First-principles data

CaY₁₅O₂₄ (C2, no. 5) was studied in r2SCAN meta-GGA, where its conventional cell volume equals 1199 Å³, its number of formula units Z equals 2 and its volume per atom equals 14.99 Å³.

BaSrZn₂In₂ (P3̄m1, no. 164) was studied in HSE12, where its unit cell volume equals 176.2 Å³ and its number of formula units Z equals 1.

Within HSE06 hybrid DFT, SrBiSe3 (C2/m) is found to have a cell volume (20 atoms) of 674.0 Å³.

Within SevenNet-0 (machine-learned potential), SnGeO₄ (Cmmm, no. 65) is found to have a volume of the unit cell (12 atoms) of 133.8 Å³.

Mg₂AlSi (Amm2, no. 38) was studied in r2SCAN-L, where its unit cell volume (8 atoms) equals 156.1 Å³ and its volume per atom equals 19.51 Å³.

Within r2SCAN meta-GGA, PdNiAu₂Sn₆ (P2₁/c, no. 14) is found to have a cell volume V (Z = 2) of 438.9 Å³ and a volume per atom of 21.94 Å³.

Within r2SCAN+SOC, Zr2MoCN (C2) is found to have a unit cell volume of 272.1 Å³ and a number of atoms in the cell of 20.

Within MACE-MPA-0+D3(BJ) (machine-learned potential), Zn2Ge2P2SbAs (P1) is found to have a conventional cell volume of 178.6 Å³ and a number of formula units Z of 1.

Within HSE06 hybrid DFT, GdTlS₂ (R3̄m, no. 166) is found to have a volume of the unit cell (hexagonal axes) of 323.0 Å³, a number of atoms in the cell of 12 and a volume per atom of 26.92 Å³.

TiSnO₃ (P6₃22, no. 182) was studied in r2SCAN+rVV10, where its cell volume (20 atoms) equals 303.0 Å³ and its volume per atom equals 15.15 Å³.

Within r2SCAN meta-GGA, Sr₂Pt₃GaAl₄ (P4̄m2, no. 115) is found to have a cell volume V (Z = 1) of 199.6 Å³.

In₃BSbPAs₂ (Cm, no. 8) was studied in r2SCAN meta-GGA, where its unit cell volume equals 402.1 Å³ and its number of atoms in the cell equals 16.